Simulation summary

r2SCAN+rVV10 predicts that La2SnSe (#141) has a La-site V_zz of 7.99 ×10²¹ V/m², an asymmetry parameter of the electric field gradient at La of 0.67, a magnitude of the La quadrupole coupling constant of 39.8 MHz, a highest pure quadrupole resonance frequency of lanthanum of 8.12 MHz, a Sn-site V_zz of -2.09 ×10²¹ V/m² and an asymmetry parameter of the electric field gradient at Sn of 0.00.
r2SCAN predicts that Y2BiRuO8 (Cmmm) has a Ru-site V_zz of -15.8 ×10²¹ V/m², an asymmetry parameter of the electric field gradient at Ru of 0.50, a magnitude of the Ru quadrupole coupling constant of 176 MHz and a highest pure quadrupole resonance frequency of ruthenium of 50.6 MHz.
r2SCAN+U gives Pr2CoTiO6 (#14) a Co-site V_zz of 10.5 ×10²¹ V/m², an asymmetry parameter of the electric field gradient at Co of 0.30, a magnitude of the Co quadrupole coupling constant of 106 MHz, a highest pure quadrupole resonance frequency of cobalt of 22.6 MHz, a Ti-site V_zz of 0.77 ×10²¹ V/m² and an asymmetry parameter of the electric field gradient at Ti of 0.82.
r2SCAN+rVV10 predicts that InRuI6 (#5) has an In-site V_zz of 2.36 ×10²¹ V/m², an asymmetry parameter of the electric field gradient at In of 0.44, a magnitude of the In quadrupole coupling constant of 44.1 MHz, a highest pure quadrupole resonance frequency of indium of 7.23 MHz, a Ru-site V_zz of -16.2 ×10²¹ V/m² and an asymmetry parameter of the electric field gradient at Ru of 0.06.
r2SCAN+U gives Mn3FeCr8O16 (#8) a Fe-site V_zz of 19.9 ×10²¹ V/m² and an asymmetry parameter of the electric field gradient at Fe of 0.00.
r2SCAN predicts that Ba3Ag3Ga (C2/m) has a Ga-site V_zz of 3.29 ×10²¹ V/m², an asymmetry parameter of the electric field gradient at Ga of 0.18, a magnitude of the Ga quadrupole coupling constant of 13.6 MHz and a highest pure quadrupole resonance frequency of gallium of 6.84 MHz.
r2SCAN+rVV10 gives CsNp2Se6 (#12) a Cs-site V_zz of -8.86 ×10²¹ V/m², an asymmetry parameter of the electric field gradient at Cs of 0.11, a magnitude of the Cs quadrupole coupling constant of 0.735 MHz and a highest pure quadrupole resonance frequency of cesium of 0.157 MHz.
r2SCAN+rVV10 predicts that KTl2RuBr8 (P2/m) has a Ru-site V_zz of 10.4 ×10²¹ V/m², an asymmetry parameter of the electric field gradient at Ru of 0.19, a magnitude of the Ru quadrupole coupling constant of 116 MHz and a highest pure quadrupole resonance frequency of ruthenium of 34.6 MHz.
r2SCAN gives EuGe3 (#194) a Eu-site V_zz of 4.38 ×10²¹ V/m², an asymmetry parameter of the electric field gradient at Eu of 0.07, a magnitude of the Eu quadrupole coupling constant of 95.6 MHz, a highest pure quadrupole resonance frequency of europium of 28.6 MHz, a Ge-site V_zz of 6.56 ×10²¹ V/m² and an asymmetry parameter of the electric field gradient at Ge of 0.14.
r2SCAN predicts that BiScRuO6 (#163) has a Bi-site V_zz of -4.28 ×10²¹ V/m², an asymmetry parameter of the electric field gradient at Bi of 0.00, a magnitude of the Bi quadrupole coupling constant of 43.7 MHz, a highest pure quadrupole resonance frequency of bismuth of 7.29 MHz, a Sc-site V_zz of 1.58 ×10²¹ V/m² and an asymmetry parameter of the electric field gradient at Sc of 0.00.
r2SCAN predicts that ZnPdO3 (R-3) has a Zn-site V_zz of 3.60 ×10²¹ V/m², an asymmetry parameter of the electric field gradient at Zn of 0.00, a magnitude of the Zn quadrupole coupling constant of 10.6 MHz, a highest pure quadrupole resonance frequency of zinc of 3.19 MHz, an O-site V_zz of -11.6 ×10²¹ V/m² and an asymmetry parameter of the electric field gradient at O of 0.21.
r2SCAN gives Y2RuZn (P4/mmm) a Zn-site V_zz of 0.67 ×10²¹ V/m², an asymmetry parameter of the electric field gradient at Zn of 0.00, a magnitude of the Zn quadrupole coupling constant of 1.97 MHz and a highest pure quadrupole resonance frequency of zinc of 0.590 MHz.
r2SCAN+U gives PuBrF (#129) a Br-site V_zz of -3.25 ×10²¹ V/m², an asymmetry parameter of the electric field gradient at Br of 0.00, a magnitude of the Br quadrupole coupling constant of 24.3 MHz, a highest pure quadrupole resonance frequency of bromine of 12.1 MHz, a F-site V_zz of -0.17 ×10²¹ V/m² and an asymmetry parameter of the electric field gradient at F of 0.00.
r2SCAN+rVV10 predicts that C16H18Br2N2Zn (#11) has a Zn-site V_zz of 4.10 ×10²¹ V/m², an asymmetry parameter of the electric field gradient at Zn of 0.65, a magnitude of the Zn quadrupole coupling constant of 12.1 MHz, a highest pure quadrupole resonance frequency of zinc of 3.39 MHz, a Br-site V_zz of 24.8 ×10²¹ V/m² and an asymmetry parameter of the electric field gradient at Br of 0.09.
r2SCAN predicts that VRh6Ir2 (#12) has a V-site V_zz of 1.59 ×10²¹ V/m², an asymmetry parameter of the electric field gradient at V of 0.30, a magnitude of the V quadrupole coupling constant of 1.99 MHz and a highest pure quadrupole resonance frequency of vanadium of 0.423 MHz.
r2SCAN+U gives MnIn(BF4)2 (#164) a Mn-site V_zz of -2.25 ×10²¹ V/m², an asymmetry parameter of the electric field gradient at Mn of 0.00, a magnitude of the Mn quadrupole coupling constant of 17.9 MHz, a highest pure quadrupole resonance frequency of manganese of 5.38 MHz, an In-site V_zz of -43.7 ×10²¹ V/m² and an asymmetry parameter of the electric field gradient at In of 0.00.
r2SCAN+rVV10 predicts that NH4AlI4 (#88) has a N-site V_zz of -0.116 ×10²¹ V/m², an asymmetry parameter of the electric field gradient at N of 0.00, a magnitude of the N quadrupole coupling constant of 0.057 MHz, a highest pure quadrupole resonance frequency of nitrogen of 0.043 MHz, a H-site V_zz of 3.00 ×10²¹ V/m² and an asymmetry parameter of the electric field gradient at H of 0.01.
r2SCAN predicts that CdPdF6 (#148) has a Cd-site V_zz of -1.46 ×10²¹ V/m², an asymmetry parameter of the electric field gradient at Cd of 0.00, a F-site V_zz of 22.2 ×10²¹ V/m² and an asymmetry parameter of the electric field gradient at F of 0.21.
r2SCAN+rVV10 predicts that LiYCdCl6 (#163) has a Li-site V_zz of -0.006 ×10²¹ V/m², an asymmetry parameter of the electric field gradient at Li of 0.00, a magnitude of the Li quadrupole coupling constant of 0.0055 MHz, a highest pure quadrupole resonance frequency of lithium of 0.0028 MHz, an Y-site V_zz of 0.98 ×10²¹ V/m² and an asymmetry parameter of the electric field gradient at Y of 0.00.
r2SCAN predicts that SrNi2Ga9 (#191) has a Sr-site V_zz of -0.47 ×10²¹ V/m², an asymmetry parameter of the electric field gradient at Sr of 0.00, a magnitude of the Sr quadrupole coupling constant of 3.45 MHz, a highest pure quadrupole resonance frequency of strontium of 0.575 MHz, a Ni-site V_zz of -1.31 ×10²¹ V/m² and an asymmetry parameter of the electric field gradient at Ni of 0.00.
r2SCAN gives AgSiF5 (#15) an Ag-site V_zz of 4.46 ×10²¹ V/m², an asymmetry parameter of the electric field gradient at Ag of 0.91, a Si-site V_zz of 6.45 ×10²¹ V/m² and an asymmetry parameter of the electric field gradient at Si of 0.14.
r2SCAN gives Lu3O4Br (#63) a Br-site V_zz of -9.60 ×10²¹ V/m², an asymmetry parameter of the electric field gradient at Br of 0.48, a magnitude of the Br quadrupole coupling constant of 71.6 MHz and a highest pure quadrupole resonance frequency of bromine of 37.1 MHz.
r2SCAN predicts that NaScB2O5 (#14) has a Na-site V_zz of -1.48 ×10²¹ V/m², an asymmetry parameter of the electric field gradient at Na of 0.32, a magnitude of the Na quadrupole coupling constant of 3.72 MHz, a highest pure quadrupole resonance frequency of sodium of 1.89 MHz, a Sc-site V_zz of 2.32 ×10²¹ V/m² and an asymmetry parameter of the electric field gradient at Sc of 0.58.
r2SCAN+rVV10 predicts that C16H2Br2F10N4 (#2) has a H-site V_zz of 2.83 ×10²¹ V/m², an asymmetry parameter of the electric field gradient at H of 0.06, a magnitude of the H quadrupole coupling constant of 0.196 MHz, a highest pure quadrupole resonance frequency of hydrogen of 0.150 MHz, a Br-site V_zz of 79.7 ×10²¹ V/m² and an asymmetry parameter of the electric field gradient at Br of 0.22.
r2SCAN+rVV10 predicts that C7H8BrCuNO (#2) has a Br-site V_zz of 26.5 ×10²¹ V/m², an asymmetry parameter of the electric field gradient at Br of 0.18, a magnitude of the Br quadrupole coupling constant of 197 MHz and a highest pure quadrupole resonance frequency of bromine of 99.3 MHz.
r2SCAN gives La2YSn2 (#127) a La-site V_zz of 6.68 ×10²¹ V/m², an asymmetry parameter of the electric field gradient at La of 0.16, a magnitude of the La quadrupole coupling constant of 33.3 MHz, a highest pure quadrupole resonance frequency of lanthanum of 7.11 MHz, an Y-site V_zz of 5.66 ×10²¹ V/m² and an asymmetry parameter of the electric field gradient at Y of 0.00.
r2SCAN+rVV10 predicts that Sr6Ag2NS (#14) has a S-site V_zz of -0.48 ×10²¹ V/m², an asymmetry parameter of the electric field gradient at S of 0.60, a magnitude of the S quadrupole coupling constant of 0.808 MHz and a highest pure quadrupole resonance frequency of sulfur of 0.427 MHz.
r2SCAN predicts that VRh4Zn2In (P4/mmm) has a V-site V_zz of 0.68 ×10²¹ V/m², an asymmetry parameter of the electric field gradient at V of 0.00, a magnitude of the V quadrupole coupling constant of 0.858 MHz, a highest pure quadrupole resonance frequency of vanadium of 0.184 MHz, a Rh-site V_zz of -4.11 ×10²¹ V/m² and an asymmetry parameter of the electric field gradient at Rh of 0.70.
r2SCAN predicts that Ca6Sn2O (#164) has a Ca-site V_zz of -0.93 ×10²¹ V/m², an asymmetry parameter of the electric field gradient at Ca of 0.94, a magnitude of the Ca quadrupole coupling constant of 0.918 MHz, a highest pure quadrupole resonance frequency of calcium of 0.178 MHz, a Sn-site V_zz of 3.80 ×10²¹ V/m² and an asymmetry parameter of the electric field gradient at Sn of 0.00.
r2SCAN gives CaMgPtIn (#38) a Mg-site V_zz of 1.13 ×10²¹ V/m², an asymmetry parameter of the electric field gradient at Mg of 0.83, a magnitude of the Mg quadrupole coupling constant of 5.45 MHz, a highest pure quadrupole resonance frequency of magnesium of 1.48 MHz, an In-site V_zz of -2.76 ×10²¹ V/m² and an asymmetry parameter of the electric field gradient at In of 0.75.
r2SCAN gives Ta2RhAu (#47) a Ta-site V_zz of -6.43 ×10²¹ V/m², a magnitude of the Ta quadrupole coupling constant of 493 MHz, a highest pure quadrupole resonance frequency of tantalum of 101 MHz, a Rh-site V_zz of -5.43 ×10²¹ V/m² and an asymmetry parameter of the electric field gradient at Rh of 0.84.
r2SCAN predicts that Na3Ti2O2(PO4)2F (Fmm2) has a Ti-site V_zz of -6.59 ×10²¹ V/m², an asymmetry parameter of the electric field gradient at Ti of 0.06, a magnitude of the Ti quadrupole coupling constant of 39.3 MHz, a highest pure quadrupole resonance frequency of titanium of 8.43 MHz, a P-site V_zz of 0.67 ×10²¹ V/m² and an asymmetry parameter of the electric field gradient at P of 0.86.